triclinic SrZnMn(PO4)2 (P-1, no. 2) by r²SCAN+U -> total spin moment 0.00 μB per formula unit
monoclinic cobalt(II) metavanadate (C2/m, no. 12) by DFT-PBEsol (remark: other calculations of this phase find no net moment) -> total magnetic moment 3.00 μB/formula unit
NiTeS (P21) by r²SCAN+rVV10 -> magnetic moment 0.00 μB per formula unit
trigonal TbY2AuZn2 (P-3m1, no. 164) by hybrid DFT (HSE06) (remark: another spin order may be lower) -> magnetic moment per formula unit 6.40 μB